Simulation summary

Fr2NaAs (P6_3/mmc, #194); r²SCAN+rVV10; mean electron mass: 0.11 m_e
TlHgScF6 (P312); r2SCAN; mean electron mass: 1.10 m_e
Ba3Sb2P (P-62m, #189); SCAN; mean electron mass: 0.18 m_e
K2RaSnPo4 (I-42m); r²SCAN+rVV10; mean electron mass: 0.34 m_e
SrPb2(BO3)2 (P-3, #147); r²SCAN+rVV10; mean electron mass: 1.20 m_e
Na2ErWO4(PO4) (Ibca); r2SCAN; mean electron mass: 3.90 m_e
BeZn5S4Se2 (P3m1, #156); HSE06; mean electron mass: 0.20 m_e
NaCaLuH6 (P-6, #174), biaxially strained by +0.8% in the (11-20) plane; BEEF-vdW; mean electron mass: 1.10 m_e